DFT results

* monoclinic Sn3F8 (C2/m): an independent-particle absorption spectrum (r²SCAN, shifted to HSE06's gap) birefringence at 589 nm 0.048, refractive index at 589 nm 1.70, calculated height of the onset of absorption above the band gap 0.23 eV